First-principles data

We ran PET-MAD-S 1.6 (machine-learned potential) on Lu3C2 (space group P-3m1) and found that its unit-cell volume (Z = 1) is 91.97 Å³.
When potassium copper fluoride (KCuF3) (space group Pm-3m) is calculated with DFT-PBEsol, the cell volume is 64.39 Å³ and the number of formula units Z is 1.
When Li2Mn3Cl2F8 (space group Cm) is calculated with DFT-r2SCAN, the unit cell volume (Z = 2) is 433.2 Å³.
When NbNiAl2 (space group I-4m2) is calculated with DFT-PBE, the unit cell volume (Z = 2) is 118.6 Å³.
We ran PET-OMat-S (machine-learned potential) on MnFe7N2 (space group I4/mmm) (remark: not the ground state) and found that its unit cell volume (20 atoms) is 213.2 Å³ and its volume per atom is 10.66 Å³.
When mitrofanovite Pt3Te4 (space group R-3m) is calculated with r²SCAN+rVV10, the unit cell volume (hexagonal axes, Z = 3) is 497.3 Å³.
We ran DFT-r2SCAN on TiNi3Zn2 (space group P4/mmm) and found that its cell volume V is 72.87 Å³ and its number of formula units Z is 1.
When Be2Ge2P3Sb (space group C2) is calculated with DFT-r2SCAN, the cell volume V (16 atoms) is 307.6 Å³.